Calculated properties

With r2SCAN+U, we obtain for Rb2ZnNp3O12 (C2/m) an absolute value of the nuclear quadrupole coupling constant of zinc of 5.51 MHz and a highest pure quadrupole resonance frequency of zinc of 1.58 MHz.
Calculations on C22H18N4O2S2 (P-1) with r2SCAN+rVV10 yield an absolute value of the nuclear quadrupole coupling constant of sulfur of 34.2 MHz and a highest pure quadrupole resonance frequency of sulfur of 19.0 MHz.
Calculations on tetragonal titanium manganese ruthenium germanide TiMnRuGe (No. 119) with r2SCAN meta-GGA yield an absolute value of the nuclear quadrupole coupling constant of manganese of 24.3 MHz, a highest pure quadrupole resonance frequency of manganese of 7.29 MHz, a Ru-site Vzz of 4.54 ×10²¹ V/m², a ηQ(Ru) of 0.00, an absolute value of the nuclear quadrupole coupling constant of ruthenium of 50.5 MHz and a highest pure quadrupole resonance frequency of ruthenium of 15.1 MHz.
With r2SCAN meta-GGA, we obtain for NH4La(SO4)2 (P21/m) an absolute value of the nuclear quadrupole coupling constant of lanthanum of 58.9 MHz and a highest pure quadrupole resonance frequency of lanthanum of 12.0 MHz.
Calculations on tetragonal ZrTiCuIn intermetallic (No. 99) with r2SCAN meta-GGA yield an absolute value of the nuclear quadrupole coupling constant of titanium of 5.84 MHz, a highest pure quadrupole resonance frequency of titanium of 1.25 MHz, a Cu-site Vzz of 1.71 ×10²¹ V/m², a ηQ(Cu) of 0.00, an absolute value of the nuclear quadrupole coupling constant of copper of 9.09 MHz and a highest pure quadrupole resonance frequency of copper of 4.54 MHz.
Calculations on monoclinic magnesium manganese vanadium oxide MgMnV2O6 (No. 15) with r2SCAN+U yield an absolute value of the nuclear quadrupole coupling constant of manganese of 16.0 MHz, a highest pure quadrupole resonance frequency of manganese of 4.43 MHz, a V-site Vzz of -3.47 ×10²¹ V/m², a ηQ(V) of 0.95, an absolute value of the nuclear quadrupole coupling constant of vanadium of 4.37 MHz and a highest pure quadrupole resonance frequency of vanadium of 0.846 MHz.
Calculations on monoclinic TiTaMo intermetallic (No. 12) with r2SCAN meta-GGA yield an absolute value of the nuclear quadrupole coupling constant of tantalum of 119 MHz, a highest pure quadrupole resonance frequency of tantalum of 25.1 MHz, a Mo-site Vzz of -1.18 ×10²¹ V/m², a ηQ(Mo) of 0.43, an absolute value of the nuclear quadrupole coupling constant of molybdenum of 0.629 MHz and a highest pure quadrupole resonance frequency of molybdenum of 0.183 MHz.
With r2SCAN meta-GGA, we obtain for monoclinic Ba2Mg6Al intermetallic (No. 12) an absolute value of the nuclear quadrupole coupling constant of aluminum of 6.17 MHz and a highest pure quadrupole resonance frequency of aluminum of 1.78 MHz.
With r2SCAN meta-GGA, we obtain for orthorhombic CaLaNi10 intermetallic (No. 47) an absolute value of the nuclear quadrupole coupling constant of lanthanum of 32.2 MHz and a highest pure quadrupole resonance frequency of lanthanum of 6.89 MHz.
Calculations on CsRb2AgS2 (Pnnm) with r2SCAN+rVV10 yield an absolute value of the nuclear quadrupole coupling constant of rubidium of 8.55 MHz, a highest pure quadrupole resonance frequency of rubidium of 4.38 MHz, an Ag-site Vzz of -25.4 ×10²¹ V/m², a ηQ(Ag) of 0.02, a S-site Vzz of 7.35 ×10²¹ V/m² and a ηQ(S) of 0.02.
With r2SCAN meta-GGA, we obtain for orthorhombic terbium cobalt germanide TbCoGe (No. 62) an absolute value of the nuclear quadrupole coupling constant of germanium of 13.9 MHz and a highest pure quadrupole resonance frequency of germanium of 2.17 MHz.
With r2SCAN+rVV10, we obtain for orthorhombic Rb2GeAs2 (No. 72) an absolute value of the nuclear quadrupole coupling constant of germanium of 3.76 MHz, a highest pure quadrupole resonance frequency of germanium of 0.587 MHz, an As-site Vzz of -22.5 ×10²¹ V/m², a ηQ(As) of 0.74, an absolute value of the nuclear quadrupole coupling constant of arsenic of 169 MHz and a highest pure quadrupole resonance frequency of arsenic of 91.8 MHz.
Calculations on tetragonal titanium gallium nitride Ti3GaN (No. 127) with r2SCAN meta-GGA yield an absolute value of the nuclear quadrupole coupling constant of nitrogen of 0.947 MHz and a highest pure quadrupole resonance frequency of nitrogen of 0.710 MHz.
Calculations on TiPd2Bi (P4/mmm) with r2SCAN meta-GGA yield an absolute value of the nuclear quadrupole coupling constant of palladium of 104 MHz, a highest pure quadrupole resonance frequency of palladium of 31.1 MHz, a Bi-site Vzz of -32.4 ×10²¹ V/m², a ηQ(Bi) of 0.00, an absolute value of the nuclear quadrupole coupling constant of bismuth of 331 MHz and a highest pure quadrupole resonance frequency of bismuth of 55.2 MHz.
With r2SCAN+rVV10, we obtain for orthorhombic Sr2BiGeS5 (No. 36) an absolute value of the nuclear quadrupole coupling constant of germanium of 34.6 MHz and a highest pure quadrupole resonance frequency of germanium of 5.64 MHz.
Calculations on monoclinic calcium titanium tungsten oxide Ca2TiWO6 (No. 14) with r2SCAN+U yield an absolute value of the nuclear quadrupole coupling constant of titanium of 18.4 MHz, a highest pure quadrupole resonance frequency of titanium of 3.85 MHz, a W-site Vzz of -18.9 ×10²¹ V/m² and a ηQ(W) of 0.23.
Calculations on hexagonal ScTiCo intermetallic (No. 189) with r2SCAN meta-GGA yield an absolute value of the nuclear quadrupole coupling constant of titanium of 7.35 MHz and a highest pure quadrupole resonance frequency of titanium of 1.51 MHz.
Calculations on tetragonal palladium aluminum germanide PdAl4Ge (No. 141) with r2SCAN meta-GGA yield an absolute value of the nuclear quadrupole coupling constant of aluminum of 10.3 MHz, a highest pure quadrupole resonance frequency of aluminum of 2.89 MHz and a Ge-site Vzz of 0.00 ×10²¹ V/m².
With r2SCAN meta-GGA, we obtain for tetragonal Mg2HfSn intermetallic (No. 123) an absolute value of the nuclear quadrupole coupling constant of hafnium of 337 MHz, a highest pure quadrupole resonance frequency of hafnium of 72.3 MHz, a Sn-site Vzz of 14.0 ×10²¹ V/m² and a ηQ(Sn) of 0.00.
With r2SCAN+rVV10, we obtain for Ba2LaS3 (P-3m1) an absolute value of the nuclear quadrupole coupling constant of lanthanum of 18.8 MHz and a highest pure quadrupole resonance frequency of lanthanum of 4.03 MHz.
With r2SCAN meta-GGA, we obtain for tetragonal SrRu4Sn6 intermetallic (No. 121) an absolute value of the nuclear quadrupole coupling constant of ruthenium of 57.8 MHz and a highest pure quadrupole resonance frequency of ruthenium of 17.3 MHz.
With r2SCAN meta-GGA, we obtain for RaSrCaSeO6 (F-43m) an absolute value of the nuclear quadrupole coupling constant of oxygen of 8.85 MHz and a highest pure quadrupole resonance frequency of oxygen of 2.64 MHz.
With r2SCAN meta-GGA, we obtain for Mg2TiIr5Si2 (P4/mbm) an absolute value of the nuclear quadrupole coupling constant of titanium of 14.9 MHz, a highest pure quadrupole resonance frequency of titanium of 3.19 MHz and a Si-site Vzz of -2.05 ×10²¹ V/m².
With r2SCAN+rVV10, we obtain for orthorhombic strontium thorium sulfide Sr2ThS4 (No. 55) an absolute value of the nuclear quadrupole coupling constant of thorium of 1746 MHz and a highest pure quadrupole resonance frequency of thorium of 493 MHz.